DFT results

Co5MoTaW (Cm) was studied in HSE06, where its mean atomic volume equals 12 Å^3/atom. Within r2SCAN+rVV10, PbAs2Te4 (P21/m) is found to have a mean atomic volume of 31 Å^3/atom. ordered In0.75Al0.25P0.25As0.75 (Pmm2) (under an applied pressure of 2 GPa) was studied in HSE06, where its mean atomic volume equals 25 Å^3/atom. Within PET-OMAD-S (machine-learned potential), Rh8RuOs (P2/m) (-3% (100) biaxial strain) is found to have a mean atomic volume of 13 Å^3/atom.